C14 TaMn$_{2}$ / SCAN / spin moment per Ta atom 0.01 μB / spin moment per Mn atom 2.53 μB